Simulation summary

formula	space group	system	functional	energy relative to the unstrained cell [meV/atom]	mean in-plane stress, positive in tension [GPa]
Sr₃CuAg₂As₃	#155	-1% biaxial strain in the (10-10) plane	PET-OMAD-S (machine-learned potential)	1.784	-1.184